Simulation summary

HSE06 + SOC gives holes in K2AuP (Cmcm) a Seebeck coefficient (1e+18 cm⁻³ doping, 900 K) of 770 μV/K, a Seebeck coefficient (1e+19 cm⁻³ doping, 900 K) of 581 μV/K, a Seebeck coefficient (1e+20 cm⁻³ doping, 900 K) of 383 μV/K and a Seebeck coefficient (1e+21 cm⁻³ doping, 900 K) of 189 μV/K.
HSE06 + SOC gives electrons in the conduction band of ZnPSeS2 (C2/m) a Seebeck coefficient (1e+18 cm⁻³ doping, 900 K) of -553 μV/K, a Seebeck coefficient (1e+19 cm⁻³ doping, 900 K) of -362 μV/K, a Seebeck coefficient (1e+20 cm⁻³ doping, 900 K) of -213 μV/K and a Seebeck coefficient (1e+21 cm⁻³ doping, 900 K) of -131 μV/K.
r2SCAN + SOC predicts that free holes in O3-NaScO2 has a Seebeck coefficient (1e+18 cm⁻³ doping, 900 K) of 861 μV/K, a Seebeck coefficient (1e+19 cm⁻³ doping, 900 K) of 663 μV/K, a Seebeck coefficient (1e+20 cm⁻³ doping, 900 K) of 465 μV/K and a Seebeck coefficient (1e+21 cm⁻³ doping, 900 K) of 271 μV/K.
HSE06 + SOC predicts that electrons in YScF6 (Fm-3m) has a Seebeck coefficient (1e+18 cm⁻³ doping, 900 K) of -845 μV/K, a Seebeck coefficient (1e+19 cm⁻³ doping, 900 K) of -647 μV/K, a Seebeck coefficient (1e+20 cm⁻³ doping, 900 K) of -448 μV/K and a Seebeck coefficient (1e+21 cm⁻³ doping, 900 K) of -250 μV/K.
r2SCAN + SOC predicts that free holes in chalcopyrite BeSiAs2 (I-42d) has a Seebeck coefficient (1e+18 cm⁻³ doping, 900 K) of 634 μV/K, a Seebeck coefficient (1e+19 cm⁻³ doping, 900 K) of 441 μV/K, a Seebeck coefficient (1e+20 cm⁻³ doping, 900 K) of 253 μV/K and a Seebeck coefficient (1e+21 cm⁻³ doping, 900 K) of 106 μV/K.
HSE06 + SOC gives holes in KNaGeO3 (Pna21) (remark: The holes are so heavy that they may hop rather than move in bands, which the calculation assumes) a Seebeck coefficient (1e+18 cm⁻³ doping, 900 K) of 836 μV/K, a Seebeck coefficient (1e+19 cm⁻³ doping, 900 K) of 638 μV/K, a Seebeck coefficient (1e+20 cm⁻³ doping, 900 K) of 440 μV/K and a Seebeck coefficient (1e+21 cm⁻³ doping, 900 K) of 239 μV/K.
HSE06 + SOC predicts that electrons in the conduction band of Cu3VO4 (I-42m) has a Seebeck coefficient (1e+18 cm⁻³ doping, 900 K) of -711 μV/K, a Seebeck coefficient (1e+19 cm⁻³ doping, 900 K) of -514 μV/K, a Seebeck coefficient (1e+20 cm⁻³ doping, 900 K) of -326 μV/K and a Seebeck coefficient (1e+21 cm⁻³ doping, 900 K) of -179 μV/K.
r2SCAN + SOC gives electrons in the conduction band of Al11O15N (P1) a Seebeck coefficient (1e+18 cm⁻³ doping, 900 K) of -518 μV/K, a Seebeck coefficient (1e+19 cm⁻³ doping, 900 K) of -322 μV/K and a Seebeck coefficient (1e+20 cm⁻³ doping, 900 K) of -143 μV/K.